{"formula": "O₆ScSr₂Ta", "sg": "P2₁/c", "case": "N_O, 4e site (0.32, 0.23, 0.03)", "xc": "r2SCAN with HSE06 band edges", "remark": "further charges may be stable", "(3+/2+) defect level above the top of the valence band [eV]": 1.02, "(3+/2+) defect level below the bottom of the conduction band [eV]": 4.07, "(2+/0) defect level above the top of the valence band [eV]": 1.65, "(2+/0) defect level below the bottom of the conduction band [eV]": 3.45, "(0/−) defect level above the top of the valence band [eV]": 1.97, "(0/−) defect level below the bottom of the conduction band [eV]": 3.13}
{"formula": "LuNbO4", "sg": "P2/c", "case": "Nb on Lu's site", "xc": "DD-RSH-CAM", "(2+/+) defect level above the top of the valence band [eV]": 3.32, "(2+/+) defect level below the bottom of the conduction band [eV]": 2.70, "(+/0) defect level above the top of the valence band [eV]": 4.78, "(+/0) defect level below the bottom of the conduction band [eV]": 1.23}
{"formula": "PdS₆Ta₂", "sg": "C2/m", "case": "F_S, Wyckoff position 4i (0.34, 0, 0.46)", "xc": "HSE06", "(+/0) defect level above the top of the valence band [eV]": 0.29, "(+/0) defect level below the bottom of the conduction band [eV]": 0.02}
{"formula": "a-Si₀.₃₆₃₆N₀.₁₈₁₈O₀.₄₅₄₅", "case": "B_Si, site average", "xc": "r2SCAN", "remark": "the same calculation in HSE06 failed its lab check in oxides; a learned potential made the glass", "(0/−) defect level above the top of the valence band [eV]": 0.98}
{"formula": "sodalite-type Al₆Ca₄O₁₃", "case": "Cl_O, 2a site at (0, 0, 0)", "xc": "r2SCAN with HSE06 band edges", "(+/0) defect level above the top of the valence band [eV]": 5.22, "(+/0) defect level below the bottom of the conduction band [eV]": 0.34, "(0/−) defect level above the top of the valence band [eV]": 5.30, "(0/−) defect level below the bottom of the conduction band [eV]": 0.26}
{"formula": "β-N₄Si₃", "case": "B_Si-Hf_Si pair", "xc": "PBE0", "(0/−) defect level above the top of the valence band [eV]": 1.28}
{"formula": "Sb2O3", "sg": "Pccn", "case": "S on O's site, site 8e at 0.15 0.06 0.86", "xc": "r2SCAN with HSE06 band edges", "remark": "further charges may be stable", "(2+/+) defect level above the top of the valence band [eV]": 0.57, "(2+/+) defect level below the bottom of the conduction band [eV]": 2.62, "(+/0) defect level above the top of the valence band [eV]": 0.59, "(+/0) defect level below the bottom of the conduction band [eV]": 2.60}
{"formula": "wurtzite AlN", "case": "Y_Al-V_Al pair", "xc": "HSE06", "remark": "Y_Al–v_Al can rearrange into a lower defect", "(0/−) defect level above the top of the valence band [eV]": 1.68, "(0/−) defect level below the bottom of the conduction band [eV]": 3.92, "(−/2−) defect level above the top of the valence band [eV]": 2.29, "(−/2−) defect level below the bottom of the conduction band [eV]": 3.31, "(2−/3−) defect level above the top of the valence band [eV]": 2.84, "(2−/3−) defect level below the bottom of the conduction band [eV]": 2.76}
{"formula": "O₃ScY", "sg": "Pnma", "case": "V_Sc", "xc": "HSE06", "(+/3−) defect level above the top of the valence band [eV]": 1.39, "(+/3−) defect level below the bottom of the conduction band [eV]": 4.94}
{"formula": "tetradymite-type Sb₂SeTe₂", "sg": "R3̄m", "case": "N_Se", "xc": "r2SCAN+rVV10 with HSE06 band edges", "(0/−) defect level above the top of the valence band [eV]": 0.00, "(0/−) defect level below the bottom of the conduction band [eV]": 0.34}
{"formula": "amorphous HfO2", "case": "P on O's site, mean over sites", "xc": "r2SCAN", "remark": "the same calculation in HSE06 failed its lab check; a learned potential made the glass", "(+/0) defect level above the top of the valence band [eV]": 3.21, "(0/−) defect level above the top of the valence band [eV]": 2.20, "(+/−) defect level above the top of the valence band [eV]": 2.71}
{"formula": "bixbyite O₃Sc₂", "case": "V_Sc, 8a site at (0, 0, 0)", "xc": "HSE06", "remark": "further charges may be stable", "(3+/2+) defect level above the top of the valence band [eV]": 0.21, "(3+/2+) defect level below the bottom of the conduction band [eV]": 5.50, "(2+/+) defect level above the top of the valence band [eV]": 0.75, "(2+/+) defect level below the bottom of the conduction band [eV]": 4.96, "(+/0) defect level above the top of the valence band [eV]": 1.33, "(+/0) defect level below the bottom of the conduction band [eV]": 4.39}